Calculated properties

Formula, Space group, Theory, T_CW [K]
Ag3Cd2RuO6, C2/m, DFT-r2SCAN, -173
Ba2CoRuO6, I4/mmm, DFT-r2SCAN, -138